NaTlNpCl5 (C2/c) by r2SCAN+rVV10 => unit cell volume (Z = 4) 992.0 Å³
NbTiC2 (P-6m2, #187) by PET-OMAD-S (machine-learned potential) => unit cell volume 49.95 Å³, number of atoms in the cell 4, volume per atom 12.49 Å³
CuAuSrGe2 (I-4m2, #119) by r2SCAN => unit cell volume (10 atoms) 199.6 Å³
Rb2PbGe2Se4 (C2/m) by PBEsol => unit-cell volume (18 atoms) 520.5 Å³, volume per atom 28.92 Å³
GeSn (Fm-3m, #225) by rSCAN => volume of the unit cell 189.4 Å³, number of formula units Z 4, volume per atom 23.68 Å³
CdMn7O12 (Im-3) by r2SCAN => cell volume V 398.0 Å³, number of formula units Z 2, volume per atom 9.950 Å³
Ca6Sr (R-3, #148) by PBEsol => unit cell volume (hexagonal axes, 21 atoms) 876.3 Å³
L10 PtZn (P4/mmm) by r2SCAN => conventional cell volume (Z = 1) 28.30 Å³
AgCuCdPbSe4 (I-4) by r2SCAN => unit cell volume (Z = 2) 432.7 Å³
FeSi5 (I4/mcm) by PBEsol => unit cell volume (Z = 4) 310.1 Å³, volume per atom 12.92 Å³
HfGeS (P4/nmm, #129) by r2SCAN+rVV10 => unit cell volume 103.2 Å³, number of formula units Z 2, volume per atom 17.20 Å³
L12 Co3Nb by PET-OMat-S (machine-learned potential) => unit cell volume 48.41 Å³, number of formula units Z 1, volume per atom 12.10 Å³